Crystal, Space group, Theory, Average volume per atom [Å3/atom]
Y2GeSe, R-3m, r²SCAN, 25
Cu3Cr9Se16, R3m, r²SCAN, 20